DFT results

| crystal | space group | case | theory | result |
|---|---|---|---|---|
| Mg3CdSSeTe2 | Cm | at p = 3 GPa | DFT-PBEsol | lowest ω_opt(Γ) (< 0 if imaginary) 43.80 cm^-1; ε∞ (isotropic average) 5.739; directionally averaged long-wavelength refractive index 2.396 |
| CsCl-type CoAl | - | +4.5% [001]/[110] shear strain | AM05 | lowest ω_opt(Γ) (< 0 if imaginary) 314.8 cm^-1 |
| MnFeB2 | Amm2 | - | DFT-r2SCAN | lowest ω_opt(Γ) (< 0 if imaginary) 234.9 cm^-1 |
| tetragonal rutile VO2 | - | +1.5% (110) biaxial strain | DFT-r2SCAN | lowest ω_opt(Γ) (< 0 if imaginary) -322.1 cm^-1 |
| Ga3AlN3As | Pm | -2.4% (001) biaxial strain | DFT-r2SCAN | lowest ω_opt(Γ) (< 0 if imaginary) 63.98 cm^-1 |
| Ni2Al2Ge | P-3m1 | - | DFT-PBEsol | lowest ω_opt(Γ) (< 0 if imaginary) 134.5 cm^-1 |
| Cd2HfZn3 | P4/mmm | at the lattice parameters of Mg2HfZn3 | DFT-PBEsol | lowest ω_opt(Γ) (< 0 if imaginary) 64.54 cm^-1 |
| InGa4N2As3 | R3m | at p = 3 GPa | DFT-PBEsol | lowest ω_opt(Γ) (< 0 if imaginary) 27.18 cm^-1 |